hexagonal La-Co compound LaCo in P63/mmc, No. 194 (+0.5% isotropic strain within the (0001) plane) was studied in DFT (PBEsol) (remark: doubtful), where its net magnetization equals 0.27 Bohr magnetons per atom.
tetragonal yttrium iron platinum silicide Y2FePt3Si4 in P-4m2, No. 115 was studied in r2SCAN meta-GGA, where its net magnetization equals 0.00 Bohr magnetons per atom.
NaZn3Ga2 in P6/mmm was studied in r2SCAN meta-GGA, where its net magnetization equals 0.00 Bohr magnetons per atom.
monoclinic gadolinium orthogallate (GdGaO3) in C2/m, No. 12 was studied in DFT (PBEsol), where its net magnetization equals 1.40 Bohr magnetons per atom.
Within r2SCAN+U, Ba3CeCr2O9 in C2 is found to have a net magnetization of 0.00 Bohr magnetons per atom.
triclinic strontium copper oxide SrCu3O3 in P1, No. 1 was studied in r2SCAN meta-GGA, where its net magnetization equals 0.00 Bohr magnetons per atom.
tetragonal IrCs2I2Cl4 in I4/mmm, No. 139 was studied in r2SCAN+rVV10, where its net magnetization equals 0.11 Bohr magnetons per atom.
orthorhombic V2Fe2MnCoO10 in Pmc21, No. 26 was studied in r2SCAN+U, where its net magnetization equals 0.12 Bohr magnetons per atom.